Simulation summary

Within HSE06, C on O's site in Li3SbO4 (P2/c) (site 4g at 0.28 0.4 0.51) (remark: further charges may be stable) is found to have a transition level above valence band (-1/-2) of 4.15 eV and a transition level below conduction band (-1/-2) of 1.00 eV. Within r²SCAN, Ca₄Al₂Si₂O₁₁ (C2, no. 5) is found to have an elastic constant (C44) of 75.9 GPa, an elastic constant (C55) of 75.2 GPa, an elastic constant (C66) of 92.2 GPa, an elastic constant (C15) of 16.5 GPa, an elastic constant (C25) of -18.4 GPa and an elastic constant (C35) of -0.7 GPa. Within r²SCAN with spin–orbit coupling, holes in TaVO₅ (P4/n, no. 85) is found to have a Seebeck coefficient at 900 K (doping 1e+18 per cm³) of 841 μV/K, a Seebeck coefficient at 900 K (doping 1e+19 per cm³) of 643 μV/K, a Seebeck coefficient at 900 K (doping 1e+20 per cm³) of 444 μV/K and a Seebeck coefficient at 900 K (doping 1e+21 per cm³) of 247 μV/K. Ru₃Si (Fm-3m, no. 225) was studied in r²SCAN (remark: doubtful: the cell is unstable against strain in DFT), where its bulk modulus equals 246 GPa. γ-La was studied in vdW-DF2 (remark: doubtful: the cell is unstable against strain in DFT), where its elastic constant C11 equals -6.62 GPa, its elastic constant C12 equals 44.41 GPa and its elastic constant C44 equals 8.69 GPa. Experiment gives it a C44 of 10 GPa (bcc, bcc phase, stabilised by temperature). Within HSE06, Y₃Fe₂Al₃O₁₂ garnet is found to have a sizes of the largest moments within atomic spheres (Fe) of 4.10 μB. The (20-21) surface of DyCuIn (P-62m, no. 189) was studied in r²SCAN, where its surface energy equals 1.29 J/m². Within Boltzmann transport with scattering in proportion to the density of states (r²SCAN's bands fitted to HSE06's, with spin-orbit coupling), Mg3Cd5Se16 (R-3) (temperature: 600, bands: hse06, doping: 19) is found to have a Seebeck coefficient with 10¹⁹ electrons per cm³ at 600 K, with scattering in proportion to the density of states of -356 μV/K and a Seebeck coefficient with 10¹⁹ holes per cm³ at 600 K, with scattering in proportion to the density of states of 415 μV/K. Ba2Cu3Si5 (Ibam) was studied in r²SCAN, where its plasma frequency equals 3.26 eV, its rms Fermi velocity equals 6.19 ×10⁵ m/s, its resistivity times mean free path equals 31.1 ×10⁻¹⁶ Ω m², its lowest plasma frequency equals 2.56 eV, its highest plasma frequency equals 4.07 eV and its resistivity times mean free path along best axis equals 20.1 ×10⁻¹⁶ Ω m². Within r²SCAN, Rh₂IrAl₃ (P4/mmm, no. 123) is found to have a permittivity at 633 nm (ε1) of 1.4 and a permittivity at 633 nm (ε2) of 14. Ac₃S₄ (Cmmm, no. 65) was studied in r²SCAN, where its bulk modulus equals 49 GPa. Within HSE06 with spin–orbit coupling, the In₀.₃₁₂₅Ga₀.₆₈₇₅As₀.₅P₀.₅–In₀.₁₈₇₅Ga₀.₈₁₂₅As₀.₈₁₂₅P₀.₁₈₇₅ heterointerface, strained to GaAs (001) is found to have an electron barrier from the first layer into the second of -0.0911 eV, a hole barrier from the first layer into the second of -0.136 eV, a computed first layer's gap of 1.46 eV and a computed second layer's gap of 1.23 eV. CaInGe (C2/m, no. 12) was studied in r²SCAN (remark: metallic, and in good metals electrons carry most of the heat), where its electronic thermal conductivity by Wiedemann Franz at 300 K equals 13 W/(m K), its bulk over shear modulus equals 2.35, its longitudinal sound speed equals 3.87 km/s, its transverse sound speed equals 2.01 km/s, its mean sound speed equals 2.25 km/s, its Debye temperature equals 231 K and its minimum lattice thermal conductivity equals 0.52 W/(m K). AgSeO₃ (C2/m, no. 12) was studied in r²SCAN+rVV10 shifted to the HSE06 gap, where its computed onset above band gap equals 0.00 eV, its onset of direct absorption at 10 per μm equals 1.66 eV, its direct absorption at 589 nm equals 30 per μm and its efficiency of an ideal solar cell 0.5 μm thick by direct absorption equals 27.0 %. Within r²SCAN+D3(BJ)-ATM, MgCd₂Zn₃Te₆ (Cm, no. 8) is found to have a hole mass (harmonic mean over directions) of 0.272 m_e. Within r²SCAN, Ba₄Nb₄O₁₁ (Cmmm, no. 65) is found to have a net magnetic moment of 0.00 μB per atom.